| Compound | Symmetry | System | Method | Remark | Result |
|---|---|---|---|---|---|
| ZrIn₃ | I4/mmm, #139 | +1.2% isotropic strain within the (001) plane | HSE06 | - | volume 22.7 Å3/atom |
| Sr₄MgZn₂ | R3̄m, #166 | - | r2SCAN | - | Bader partial charge averaged over Sr sites 1.12 e; Bader partial charge averaged over Mg sites -0.76 e; Bader partial charge averaged over Zn sites -1.86 e |
| V6SiAs | Pm-3 | - | r2SCAN | metallic, and in good metals electrons carry most of the heat | κ_e (Wiedemann–Franz, 300 K) 7.2 W/(m K); B/G ratio 2.14; longitudinal sound velocity 7.15 km/s; transverse elastic wave velocity v_t 3.84 km/s; average speed of sound 4.29 km/s; Debye temperature 544 K; minimum lattice thermal conductivity κ_min 1.5 W/(m K) |
| HfVSn₂S₈ | P3m1, #156 | -0.5% isotropic strain within the (0001) plane | rev-vdW-DF2 | - | electronic density of states near the Fermi level (within about 0.4 eV) 0.251 states/eV per atom; spin polarization P close to the Fermi level 73.42 %; largest on-site spin moment 1.142 μB; E(ε) − E(0) 0.490 meV per atom; average in-plane stress (σ_xx + σ_yy)/2 (tensile > 0) -0.751 GPa |
| Li₂HgSnSSe₃ | Cm, #8 | - | PET-OMAD-S (machine-learned potential) | - | bulk modulus K 34 GPa |
| Y₄Si₂O₇S₃ | I4₁/amd, #141 | Cr(Y), 16g (0.17, 0.42, 0.88) | r2SCAN with HSE06 band edges | - | E(+/0) - E_VBM 0.67 eV; donor ionization energy (+/0) 2.87 eV; acceptor ionization energy (0/-) 1.84 eV; E_CBM - E(0/-) 1.69 eV; E(-/2-) - E_VBM 3.43 eV; E_CBM - E(-/2-) 0.10 eV |
| V₂Ir₅Pd | Amm2, #38 | - | r2SCAN | - | real part of the dielectric function at 633 nm 12; imaginary dielectric function ε_2(633 nm) 54 |
| Ca₂CeThAs₄ | P2/m, #10 | - | r2SCAN+rVV10 | - | electric field gradient V_zz at Th 7.83 ×10²¹ V/m²; Th-site field-gradient asymmetry parameter 0.07; abs(C_Q) for Th 589 MHz; max. NQR freq. (Th) 177 MHz |
| TlFe₂S₂(011) slab | Cmcm, #63 | top layer S, then S and Tl₂Fe₄, from the bulk band edges | HSE06 | - | surface electron affinity (EA) 3.13 eV |
| CsLiI2 | P4/nmm | -3% uniaxial strain along [001] | HSE06 | - | theoretical minimum direct energy gap 5.174 eV |
| Cs₂Pb₂S₃ | P2₁/c, #14 | - | r2SCAN+rVV10 | - | theoretical E_g^dir 1.89 eV; theoretical SOC-corrected band gap 1.01 eV |
| RbNaCeO₃ | P2₁/m, #11 | - | HSE06 | - | theoretical E_g 4.16 eV |
| Sr₂(CN₂)Cl₂ | C2/m, #12 | - | r2SCAN | - | second-order elastic constant C46 2.2 GPa |
| ScSeS(001) slab | C2/m, #12 | 20.2 Å thick | HSE06 | - | theoretical minimum direct energy gap 1.916 eV |
| CoAs2 | Pnnm | - | r2SCAN + SOC | The undoped crystal's own electrons and holes change the coefficient by 10 μV/K or more up to 10²¹ per cm³ at 300 K, up to 10²¹ at 600 K and up to 10²¹ at 900 K, and the second set's often at heavier doping and lower temperature too. Those values, of which some even have their sign reversed, hang on the overlap, and on giving electrons and holes the same relaxation time. r2SCAN can close a real gap. HSE06 gives these bands no gap | undoped conductivity σ along lattice vector c divided by scattering time τ at 300 K 400 ×10¹⁸ per Ω m s; undoped conductivity σ along lattice vector c divided by scattering time τ at 600 K 400 ×10¹⁸ per Ω m s; undoped conductivity σ along lattice vector c divided by scattering time τ at 900 K 410 ×10¹⁸ per Ω m s |
| Na2SrGeBr6 | R3 | on the lattice of Na2SrSnBr6 | HSE06 | - | theoretical E_g 4.48 eV |
| CsTaS₄ | Cc, #9 | - | GW (G0W0 from r2SCAN) | - | theoretical E_g 2.51 eV |
| Hg2Zn2S3Se | Cm | - | PBEsol | without LO-TO splitting | highest-frequency Γ mode without LO–TO splitting 308 cm^-1 |
| Mg₂UTeO₈ | Cmmm, #65 | - | r2SCAN + SOC | - | spin splitting of the valence band 0.00 meV; coefficient α of the SOC-induced valence-band spin splitting 0.00 eV Å; conduction-band spin splitting Δ_c 0.00 meV; spin-splitting coefficient α for conduction electrons 0.00 eV Å |
| Mo2RhIr | Pmm2 | (011) surface, ending in Mo over Rh | r2SCAN | - | workfunction 4.37 eV |
| TiFe₂Pd₉ | P4/mmm, #123 | - | r2SCAN + SOC | - | spin magnetization 0.61 T |
| Cu₂SeBr₃ | C2/m, #12 | - | r2SCAN+rVV10 | - | ⟨V_Bader⟩(Cu) 14.0 Å3; ⟨V_Bader⟩(Se) 24.3 Å3; ⟨V_Bader⟩(Br) 34.2 Å3 |
| inverse spinel Zn2SnO4 | Imma | Al on Sn's site, in the growth that favours it most | r2SCAN with HSE06 band edges | further charges may be stable | charge-state -1 formation energy (E_F at the VB maximum) 2.53 eV |
| epsilon-Fe | - | applied [0001]–[11̄00] shear of +2.25% | PBEsol | - | softest optical mode frequency at q = 0 (negative if unstable) 246.4 cm^-1 |
| GaAlS2Se | Cm | Pb substituting for Al, 1 in 6 | r2SCAN | - | unit cell dimension a 12.60 Å; unit cell dimension b 3.798 Å; c-axis lattice parameter 5.543 Å; average distance from the dopant site to its 4 nearest neighbors 2.707 Å; atomic volume change ΔΩ/Ω_0 3.693 % |
| Mg₆Sb₂PN | Fm3̄m, #225 | - | r2SCAN | has imaginary modes | high-frequency relative permittivity 12.2; index of refraction (n) 3.50; optical anisotropy Δn 0.000; R (below E_g) 0.308; electronic dipole polarizability 36.4 Å³ per formula unit; highest LO frequency of the IR-active modes 554 cm^-1 |
| V₂CrIr₂CuGa₂ | P4̄m2, #115 | - | PBEsol | - | volume 13.1 Å3/atom |
| Cmcm HfTe5(010) on I4/mmm TiAl3(001) | - | - | r2SCAN+rVV10 | - | W_sep 1.20 J m⁻²; shortest nearest-neighbor distance across the interface 2.54 Å; work function of HfTe₅ minus that of TiAl₃ 0.14 eV |
| La₃MnFeS₇ | P6₃, #173 | - | r2SCAN | - | bulk modulus K 60 GPa |
| BaAgTe₂Se₄ | I4̄2m, #121 | - | r2SCAN+rVV10 | - | ħω_p 4.05 eV; root mean square (RMS) electron velocity on the Fermi surface 6.40 ×10⁵ m/s; ρ_0λ product 21.0 ×10⁻¹⁶ Ω m²; smallest intraband plasma frequency 2.01 eV; max. plasma freq. 4.75 eV; ρ_0λ along the best axis 15.8 ×10⁻¹⁶ Ω m² |
| V₃IrN | Cmcm, #63 | - | r2SCAN | - | formation energy per atom -0.84 eV atom⁻¹ |
| NaBaScSi2O7 | P21/m | - | r2SCAN | without LO-TO splitting | highest-frequency Γ mode without LO–TO splitting 1048 cm^-1 |